{"formula": "hexagonal Os₃Ru", "sg": "P6̄m2", "xc": "r2SCAN meta-GGA", "net magnetic moment per formula unit [μB]": 0.00}
{"formula": "orthorhombic Ba₃GeO", "sg": "Pbcm", "xc": "r2SCAN+rVV10", "net magnetic moment per formula unit [μB]": 0.00}
{"formula": "cubic Ti₃Hf", "sg": "Pm3̄m", "xc": "DFT (PBE)", "net magnetic moment per formula unit [μB]": 0.00}
{"formula": "rhombohedral FeAlB₂O₆", "sg": "R3̄", "xc": "r2SCAN+U", "net magnetic moment per formula unit [μB]": 0.00}
{"formula": "trigonal HfHg₃Te₂F₆", "sg": "P3̄m1", "xc": "optB86b-vdW", "net magnetic moment per formula unit [μB]": 0.00}
{"formula": "alpha-vanadia", "xc": "r2SCAN+U", "net magnetic moment per formula unit [μB]": 0.00}
{"formula": "rhombohedral TaNi₂LaO₆", "sg": "R3", "xc": "DFT (PBEsol)", "net magnetic moment per formula unit [μB]": 0.00}
{"formula": "rhombohedral Au₃Pb₂I₁₃", "sg": "R3̄", "xc": "DFT (PBE)", "net magnetic moment per formula unit [μB]": 0.00}
{"formula": "TbFe6Ge6", "sg": "Cmcm", "xc": "r2SCAN meta-GGA", "remark": "4f moments left out", "net magnetic moment per formula unit [μB]": 0.00}
{"formula": "trigonal PdTe₄", "sg": "P3̄m1", "xc": "r2SCAN+rVV10", "net magnetic moment per formula unit [μB]": 0.00}
{"formula": "Ba2PoMnO6", "sg": "Fm-3m", "xc": "HSE06 hybrid DFT", "remark": "not the ground state", "net magnetic moment per formula unit [μB]": 3.0}
{"formula": "triclinic K₂Mo₂O₇ (dipotassium dimolybdate)", "sg": "P1̄", "xc": "DFT (PBEsol)", "net magnetic moment per formula unit [μB]": 0.00}
{"formula": "monoclinic MnP₂O₇", "sg": "C2", "xc": "r2SCAN+U", "net magnetic moment per formula unit [μB]": 0.00}
{"formula": "hexagonal SnNa₅Te", "sg": "P6₃/mmc", "xc": "r2SCAN meta-GGA", "net magnetic moment per formula unit [μB]": 0.00}
{"formula": "Fe2CoMn2", "sg": "I4mm", "xc": "DFT (PBEsol)", "remark": "another spin order may be lower", "net magnetic moment per formula unit [μB]": 9.39}
{"formula": "orthorhombic AgEu₂Si₃", "sg": "Fddd", "xc": "PBE+U", "net magnetic moment per formula unit [μB]": 14.20}
{"formula": "orthorhombic CaRuO₃ (calcium ruthenium trioxide)", "sg": "Imma", "xc": "HSEsol", "remark": "another spin order may be lower", "net magnetic moment per formula unit [μB]": 2.0}
{"formula": "triclinic ZnYbTlCl₇", "sg": "P1̄", "xc": "r2SCAN meta-GGA", "remark": "the magnetic order is undecided", "net magnetic moment per formula unit [μB]": 0.99}
{"formula": "hexagonal Ir₃ZrB₄", "sg": "P6₃/m", "xc": "r2SCAN meta-GGA", "net magnetic moment per formula unit [μB]": 0.00}
{"formula": "rhombohedral Co₁₆Si₁₅As", "sg": "R3", "xc": "r2SCAN meta-GGA", "net magnetic moment per formula unit [μB]": 0.00}
{"formula": "Mg2Mn2Ti", "sg": "I4/mmm", "xc": "DFT (PBEsol)", "remark": "doubtful; another spin order may be lower", "net magnetic moment per formula unit [μB]": 3.68}
{"formula": "triclinic ZrAs₂Se₅", "sg": "P1̄", "xc": "r2SCAN+rVV10", "net magnetic moment per formula unit [μB]": 0.00}
{"formula": "A15 Ta₃Si", "sg": "Pm3̄n", "xc": "r2SCAN meta-GGA", "net magnetic moment per formula unit [μB]": 0.00}
{"formula": "orthorhombic AgLi₃Ge", "sg": "Cmcm", "xc": "r2SCAN+rVV10", "net magnetic moment per formula unit [μB]": 0.00}